[r2SCAN+rVV10] CsFeScTe3 (P21/m, #11): unit cell volume = 412.6 Å³, number of atoms in the cell = 12
[HSE06] IrPb (P63/mmc): unit cell volume = 82.70 Å³, number of atoms in the cell = 4
[r2SCAN+rVV10] Pb2ThSi2O8 (C2/m, #12): unit cell volume = 356.7 Å³, number of formula units Z = 2
[PBE0] TiS3 (titanium trisulfide) (P21/m, #11): unit cell volume (Z = 2) = 160.4 Å³
[r²SCAN] YAg2Ga2 (I4/mmm, #139): unit cell volume (10 atoms) = 195.3 Å³
[r²SCAN] WO3 (tungsten trioxide) (R-3c, #167) (remark: doubtful: two programs disagree under PBEsol): unit cell volume (hexagonal axes, Z = 6) = 315.3 Å³
[r²SCAN] ordered Mg0.5Zn0.5Ag (Fm-3m, #225): unit cell volume = 264.8 Å³, number of atoms in the cell = 16
[HSE06] NiAl4Si (P4/mmm, #123): unit cell volume (Z = 1) = 97.79 Å³
[PBE] Mn4Ir7P6 (I4/mmm): unit cell volume = 487.9 Å³, number of atoms in the cell = 34, volume per atom = 14.35 Å³
[r2SCAN+rVV10] Na3ErCl6 (P21/c, #14): unit cell volume = 477.4 Å³, number of formula units Z = 2, volume per atom = 23.87 Å³
[SevenNet-l3i5 (machine-learned potential)] BaCaScTiO6 (F-43m, #216): unit cell volume (40 atoms) = 534.1 Å³
[LDA] PdB (Cmcm, #63): unit cell volume = 79.76 Å³, number of formula units Z = 4
[r²SCAN] Sc3HfFe8 (R3m, #160): unit cell volume (hexagonal axes, 36 atoms) = 522.0 Å³
[PBEsol] D03 Fe3Ga: unit cell volume (Z = 4) = 181.9 Å³
[r²SCAN] MoC (molybdenum monocarbide) (P63/mmc, #194): unit cell volume = 40.60 Å³, number of atoms in the cell = 4
[PET-OMAD-S (machine-learned potential)] AuZn2Ag (P4/mmm): unit cell volume = 60.84 Å³, number of formula units Z = 1